Computed values

* Y3CuZn3Si2 (P-62m): PET-OMat-S (machine-learned potential) elastic stiffness coefficient c44 77.22 GPa, Poisson's ratio (Voigt–Reuss–Hill average) 0.217, vL (polycrystal) 5.252 km s⁻¹, transverse elastic wave velocity in the polycrystal 3.157 km s⁻¹, elastic-constant Debye temperature TD 390.1 K
* Ga5C3N (P63mc), on the lattice of Al5C3N: PET-MAD-S 1.6+D3(BJ) (machine-learned potential) elastic stiffness coefficient c44 100.5 GPa, Poisson's ratio (Voigt–Reuss–Hill average) 0.281, vL (polycrystal) 7.533 km s⁻¹, transverse elastic wave velocity in the polycrystal 4.161 km s⁻¹, elastic-constant Debye temperature TD 617.2 K
* Be2Cd2HgS5 (R3m): PET-OMat-S+D3(BJ) (machine-learned potential) elastic stiffness coefficient c44 16.81 GPa, Poisson's ratio (Voigt–Reuss–Hill average) 0.353, vL (polycrystal) 4.374 km s⁻¹, transverse elastic wave velocity in the polycrystal 2.086 km s⁻¹, elastic-constant Debye temperature TD 255.5 K
* Sc4WMn5 (P4/mmm): PET-OMat-S (machine-learned potential) elastic stiffness coefficient c44 63.39 GPa, Poisson's ratio (Voigt–Reuss–Hill average) 0.228, vL (polycrystal) 4.550 km s⁻¹, transverse elastic wave velocity in the polycrystal 2.701 km s⁻¹, elastic-constant Debye temperature TD 358.0 K
* In3Sc2P5 (R-3m): MACE-MPA-0 (machine-learned potential) elastic stiffness coefficient c44 26.29 GPa, Poisson's ratio (Voigt–Reuss–Hill average) 0.330, vL (polycrystal) 5.189 km s⁻¹, transverse elastic wave velocity in the polycrystal 2.616 km s⁻¹, elastic-constant Debye temperature TD 320.3 K
* Zn5OSe4 (I-4m2): MACE-MPA-0+D3(BJ) (machine-learned potential) elastic stiffness coefficient c44 36.54 GPa, Poisson's ratio (Voigt–Reuss–Hill average) 0.342, vL (polycrystal) 4.380 km s⁻¹, transverse elastic wave velocity in the polycrystal 2.148 km s⁻¹, elastic-constant Debye temperature TD 264.0 K
* ordered YSc0.5Al0.5N2 (I-4): PET-OMat-S (machine-learned potential) elastic stiffness coefficient c44 62.62 GPa, Poisson's ratio (Voigt–Reuss–Hill average) 0.353
* SrCuSb (P4/nmm): LDA (remark: doubtful: differences from other cells or methods may come from unequal k-meshes, smearings or other settings) elastic stiffness coefficient c44 26.23 GPa